Computed values

At the PET-OMat-S (machine-learned potential) level, As2 Ca1 Ce1 Pd2 (No. 164) shows a volume of the conventional unit cell of 127.3 Å³, a number of formula units Z of 1 and a volume per atom of 21.22 Å³.

According to GGA-PBE, rock-salt PbTe (No. 225) has a unit cell volume of 286.8 Å³ and a number of formula units Z of 4.

According to r²SCAN, Ni2Ir11HgSn12Bi2 (R-3m) has a volume of the conventional unit cell (hexagonal axes, 84 atoms) of 1688 Å³.

At the vdW-DF-C09 level, AlWN2 (P-3m1) shows a unit-cell volume of 37.24 Å³ and a number of atoms in the cell of 4.